Computed values

| crystal | symmetry | case | theory | remark | result |
|---|---|---|---|---|---|
| Ba3Mo2O7 | I4/mmm | - | constrained RPA (on r2SCAN's bands without spin) | - | Hund's exchange JH of the frontier d bands from constrained RPA 0.28 eV; ratio (cost of electron transfer between two ions)/(orbital broadening by hopping) 0.81; correlation strength U/W of the frontier d bands from constrained RPA 0.86; partially screened Coulomb interaction U of the frontier d bands (cRPA) 2.9 eV |
| NiRh4Zn2Ge | P4/mmm, tetragonal | - | DFT (r2SCAN) | - | B0 214 GPa |
| LiMgAgSi | F-43m | (221) surface | r2SCAN+rVV10 | - | γ_surf 0.81 J m⁻² |
| Mg2Ni2Ga | Immm | - | DFT (r2SCAN) | - | real part ε1 of the complex permittivity for 633 nm light -2.6; ε″(633 nm) 16 |
| Ba2Pt6SnB | R-3m, rhombohedral | - | DFT (r2SCAN) | - | plasma frequency ωp 3.17 eV; RMS Fermi velocity 5.54 ×10⁵ m/s; resistivity–mean free path product (ρλ) 29.5 ×10⁻¹⁶ Ω m²; plasma frequency along the direction where it is lowest 2.10 eV; highest plasma frequency ωp in any direction 3.58 eV; product of resistivity and electron mean free path along the most favourable axis 23.8 ×10⁻¹⁶ Ω m² |
| C6H14O6 | P21, monoclinic | - | r2SCAN+rVV10 | - | B0 24 GPa |
| ZrPd6Sb | P4/mmm, tetragonal | - | DFT (r2SCAN) | - | principal EFG component Vzz at the Zr site -4.72 ×10²¹ V/m²; EFG asymmetry parameter η at the Zr site 0.00; magnitude of e²qQ/h at the Zr site 20.1 MHz; highest Zr NQR frequency 6.03 MHz; principal EFG component Vzz at the Sb site 1.98 ×10²¹ V/m²; EFG asymmetry parameter η at the Sb site 0.00 |
| K3SbO4 | P2/c, monoclinic | - | DFT (r2SCAN) | - | Pugh's ratio B/G 2.61; speed of longitudinal sound waves 4.66 km s⁻¹; vt 2.35 km s⁻¹; Debye sound velocity vD 2.63 km s⁻¹; characteristic Debye temperature Θ 310 K; amorphous limit of the lattice thermal conductivity 0.81 W/m·K |
| Zn3CdO2S2 | C2, monoclinic | (001)-plane biaxial strain: +3% | DFT (r2SCAN) | without LO-TO splitting | highest phonon wavenumber at q = 0 (without LO–TO splitting) 448 cm⁻¹ |
| Cu8Ge | I4/mmm, tetragonal | neutral vacant Cu site (Va_Cu), 8h site at (0.33, 0.33, 0), Cu-rich conditions | DFT (r2SCAN) | - | defect formation energy (no ionic relaxation) 0.79 eV; Δμ_tot 0.0 μB |
| Co0.75Ga1.25O3 | C2/m, monoclinic | randomly mixed alloy | hybrid DFT (HSE06) | - | calculated band-gap energy 2.97 eV |
| Sn4Se3S2 | C2/m | - | hybrid DFT (HSE06) | - | calculated band-gap energy 0.00 eV |